DFT results

Calculations on Ti2Nb3CrN6 (space group P3m1, #156) with r2SCAN (remark: another spin order may be lower) yield a total magnetic moment per formula unit of 2.55 μB. With PBEsol, we obtain for Rh3Si (space group P4/mmm, #123) (remark: another spin order may be lower) a total magnetic moment per formula unit of 0.86 μB. With PBE, we obtain for LiMn3FeF10 (space group C2) a total magnetic moment per formula unit of 0.00 μB. Calculations on Cu2NiTeO6 (space group I212121, #24) with r2SCAN+U yield a total magnetic moment per formula unit of 1.0 μB. With PBEsol, we obtain for TlCu3Ti2S5 (space group P21/m, #11) (remark: the magnetic order is undecided) a total magnetic moment per formula unit of 1.92 μB. Calculations on Ga2P2HF (space group Pmn21) with r2SCAN+rVV10 yield a total magnetic moment per formula unit of 0.00 μB. Calculations on Cd3Pt(H2PO3)8·4H2O (space group P1, #1) with r2SCAN+rVV10 (remark: the magnetic order is undecided) yield a total magnetic moment per formula unit of 2.00 μB. With optB86b-vdW+U, we obtain for Eu2Pd4AsP3 (space group Amm2, #38) (remark: another spin order may be lower) a total magnetic moment per formula unit of 13.89 μB. Calculations on K5LaTe8 (space group I-4, #82) with r2SCAN+rVV10 yield a total magnetic moment per formula unit of 0.00 μB. With r2SCAN, we obtain for CuZn2GaS4 (space group I-42m, #121) a total magnetic moment per formula unit of 0.00 μB. With r2SCAN, we obtain for RhCo2Ni (space group Pmm2, #25) (remark: another spin order may be lower) a total magnetic moment per formula unit of 5.50 μB. Calculations on Ca2Pt2CoNiP4 (space group C222, #21) with r2SCAN+rVV10 (remark: another spin order may be lower) yield a total magnetic moment per formula unit of 1.82 μB. With r2SCAN, we obtain for BaAu2O4 (space group I41/a, #88) a total magnetic moment per formula unit of 0.00 μB. With r2SCAN, we obtain for antiperovskite Ti3TlN a total magnetic moment per formula unit of 0.00 μB. With r2SCAN, we obtain for TaNi14In (space group P4/mmm, #123) a total magnetic moment per formula unit of 6.65 μB. Calculations on Cs8AuTl3In5Ga3 (space group R3c, #161) with r2SCAN+rVV10 yield a total magnetic moment per formula unit of 0.00 μB. Calculations on Na2MnFeF6 (space group C2/m, #12) with PBEsol (remark: not the ground state) yield a total magnetic moment per formula unit of 9.0 μB. With r2SCAN, we obtain for FeIr2Zn (space group P4/mmm, #123) a total magnetic moment per formula unit of 4.4 μB. Calculations on NbW10Mo3As (space group P4/nmm, #129) with r2SCAN yield a total magnetic moment per formula unit of 0.00 μB. With r2SCAN, we obtain for BGO (Bi4Ge3O12) a total magnetic moment per formula unit of 0.00 μB. Calculations on MnNi2Si (space group Fm-3m) with PBE yield a total magnetic moment per formula unit of 3.82 μB. Calculations on Mg5VO6 (space group C2/m, #12) with r2SCAN (remark: other calculations of this phase find no net moment) yield a total magnetic moment per formula unit of 3.0 μB. With r2SCAN, we obtain for Ti4MoAu3 (space group P4/mmm, #123) a total magnetic moment per formula unit of 2.76 μB. Calculations on sanguite (KCuCl3) with PBEsol (remark: not the ground state; doubtful) yield a total magnetic moment per formula unit of 1.0 μB. Calculations on Ba2NdRuO6 (space group Fm-3m, #225) with r2SCAN (remark: doubtful: the cell isn't fully relaxed; another spin order may be lower) yield a total magnetic moment per formula unit of 5.67 μB. With r2SCAN, we obtain for MgCoCr4O8 (space group F-43m, #216) (remark: other calculations of this phase find no net moment) a total magnetic moment per formula unit of 9.00 μB. Calculations on Ge3As4 (space group Pnma, #62) with HSE06 yield a total magnetic moment per formula unit of 0.00 μB. Calculations on Co6AlGe (space group P4/mmm, #123) with r2SCAN yield a total magnetic moment per formula unit of 9.19 μB. Calculations on C3F4 (space group Pbcn, #60) with r2SCAN+rVV10 yield a total magnetic moment per formula unit of 0.00 μB. Calculations on Th5O8Te2 (space group I4/mmm, #139) with PBEsol yield a total magnetic moment per formula unit of 0.00 μB. With r2SCAN+rVV10, we obtain for Ca5Bi2I4 (space group P2/m, #10) a total magnetic moment per formula unit of 0.00 μB. With r2SCAN, we obtain for TiMnFe4 (space group F-43m, #216) a total magnetic moment per formula unit of 11.33 μB.